DFT results

At the hybrid DFT (HSE06) level, LiGaS2 (space group Pna2_1) shows a unit-cell volume of 322.4 Å³ and a number of formula units Z of 4. According to DFT (r2SCAN), Fr2Mo2O7 (space group P-1) has a unit-cell volume (22 atoms) of 506.9 Å³. At the DFT (r2SCAN) level, alpha-NbO2 (space group I4_1/a) shows a unit-cell volume of 1129 Å³ and a number of atoms in the cell of 96. At the rev-vdW-DF2 level, In2Sb2S3Te3 (space group Pm) shows a unit-cell volume (10 atoms) of 275.8 Å³. At the PET-OMAD-S (machine-learned potential) level, NbPtSi2 (space group Pmmm) shows a unit-cell volume of 57.13 Å³, a number of atoms in the cell of 4 and a volume per atom of 14.28 Å³. According to DFT (r2SCAN), Ta2Nb2AsSb3 (space group Pmm2) has a unit-cell volume of 162.5 Å³ and a number of formula units Z of 1. At the PET-MAD-S 1.6 (machine-learned potential) level, CuAlI4 (space group I-4) shows a unit-cell volume (Z = 2) of 443.6 Å³ and a volume per atom of 36.97 Å³. At the DFT (r2SCAN) level, V3Mn2Ga2 (space group R-3m) shows a unit-cell volume (hexagonal axes, 21 atoms) of 284.3 Å³. According to DFT (r2SCAN), WNiPt (space group Ama2) has a unit-cell volume of 164.9 Å³ and a number of formula units Z of 4. At the r²SCAN+rVV10 level, Mg2AuRh (space group P4/mmm) shows a unit-cell volume of 62.64 Å³, a number of atoms in the cell of 4 and a volume per atom of 15.66 Å³. According to PBE+D3(BJ), S (space group P3_221) has a unit-cell volume of 71.50 Å³ and a number of atoms in the cell of 3. According to optB88-vdW, PtAgCuAl (space group Pmmm) has a unit-cell volume (Z = 1) of 59.26 Å³. At the MACE-MPA-0 (machine-learned potential) level, Pd3Bi (space group Pmma) shows a unit-cell volume of 285.8 Å³ and a number of atoms in the cell of 16. According to r²SCAN+U, Ca15NiIr4O24 (space group P2) has a unit-cell volume of 552.6 Å³ and a number of atoms in the cell of 44. According to r²SCAN+rVV10, Bi2NiO4 (space group P2_1/c) has a unit-cell volume (Z = 4) of 416.6 Å³. According to SG4, Zr8Cu2GaPd (space group P422) has a unit-cell volume of 229.3 Å³ and a number of formula units Z of 1. According to r²SCAN+rVV10, Be2AlNbN4 (space group I-42m) has a unit-cell volume (16 atoms) of 157.3 Å³ and a volume per atom of 9.830 Å³. At the MACE-MPA-0+D3(BJ) (machine-learned potential) level, BSe (space group P-3m1) (remark: doubtful: it relaxed to a cell whose proportions differ from the given one's by over 8%) shows a unit-cell volume (Z = 2) of 72.84 Å³ and a volume per atom of 18.21 Å³. At the r²SCAN+D3(BJ) level, 2H-NbS2 shows a unit-cell volume (Z = 2) of 117.5 Å³. According to hybrid DFT (HSE06), B2 NiMn has a unit-cell volume of 25.93 Å³, a number of formula units Z of 1 and a volume per atom of 12.96 Å³. At the rev-vdW-DF2 level, Ge2Sc2Te5 (space group R3m) shows a unit-cell volume (hexagonal axes) of 777.9 Å³ and a number of atoms in the cell of 27. At the vdW-DF3-opt1 level, PdCu2Al (space group P4/mmm) shows a unit-cell volume of 51.20 Å³, a number of atoms in the cell of 4 and a volume per atom of 12.80 Å³. According to SevenNet-l3i5 (machine-learned potential), AuNO3 (space group R-3c) has a unit-cell volume (hexagonal axes, 30 atoms) of 462.0 Å³. According to revPBE+D3(BJ), Rb2PbSnI6 (space group P4/mmm) has a unit-cell volume of 489.3 Å³ and a number of formula units Z of 1.